Simulation summary

r2SCAN meta-GGA gives W62B38 glass (remark: a learned potential made the glass; not converged) a Seebeck coefficient α (T = 300 K) of -3.4 μV/K.